Computed values

According to WC+SOC, antifluorite dimagnesium stannide (space group Fm-3m, No. 225) (-1.5% (001) biaxial strain) has a density of states within about 0.2 eV of the Fermi energy of 0.089 states/eV per atom.